Computed values

Formula & Space group & System & Method & Result \\
\hline
SrPdAuGe2 & I-4m2, #119 & - & r2SCAN meta-GGA & bare plasma frequency ω_pl 5.23 eV; root-mean-square Fermi velocity 6.85 ×10⁵ m/s; product of resistivity and mean free path 13.5 ×10⁻¹⁶ Ω m²; smallest intraband plasma frequency 4.91 eV; plasma frequency along the direction where it is highest 5.82 eV; ρλ product along the best axis 12.0 ×10⁻¹⁶ Ω m² \\
La2Rh4FeP3 & P-4m2, #115 & - & AM05 & net spin moment 0.3 μ_B/atom \\
KGaH2 & Cmcm, #63 & - & r²SCAN+SOC & intrinsic Seebeck coefficient at 900 K with DOS scattering -736 uV/K \\
Cr2TiNbN4 & Cm & - & DFT (PBEsol) & density of states within about 0.4 eV of the Fermi energy 0.425 states/eV per atom \\
V3AlC & Cmcm, #63 & - & r2SCAN meta-GGA & d ln M/d ln V 10.1; incompressibility K 172 GPa \\
Ti2Ir2Co2MgGa & P-4m2, #115 & - & DFT (PBEsol) & formation energy from the elements -0.6 eV per atom \\
RbCrP2S7 & C2, #5 & - & r2SCAN meta-GGA & separation of the two highest valence bands in the VBM spin channel 0.05 eV \\
Tl6MgBr8 & Fm-3m, #225 & - & r²SCAN+rVV10 & principal EFG component V_zz at the Tl site 7.16 ×10²¹ V/m²; asymmetry parameter of the electric field gradient at Tl 0.43; principal EFG component V_zz at the Mg site 0.00 ×10²¹ V/m² \\
FrLiCdTeSe & C2221, #20 & - & r2SCAN meta-GGA & static dielectric constant ε_0 10 \\
P4/nmm Ta2Se(001) on C2/m In2Ge2O7(010) & - & - & r²SCAN+rVV10 & smallest cross-interface atomic separation 2.82 Å; interface dipole -1.03 eV \\
Mn6O7F5 & P1 & - & HSE06 hybrid DFT & max abs(m) in Mn atomic spheres 3.36 μB \\
AgZnInTe3 & Cm, #8 & at 300 K & r²SCAN+rVV10 & κ_L ∥ a (within one 100 nm grain) 1.2 W/(m·K); lattice thermal conductivity κ_L of an individual 100 nm crystallite along the b axis 1.8 W/(m·K); lattice thermal conductivity along the c axis within a single 100 nm grain 1.1 W/(m·K) \\